Compound	Space group	Method	Ti-site V<sub>zz</sub> [×10²¹ V/m²]	Ti quadrupolar asymmetry parameter η<sub>Q</sub>	Magnitude of the Ti quadrupole coupling constant [MHz]	Frequency of the uppermost Ti NQR line [MHz]
Al<sub>10</sub>Ba<sub>3</sub>O<sub>20</sub>Ti	C2/m	DFT-r2SCAN	-5.59	0.27	33.4	7.10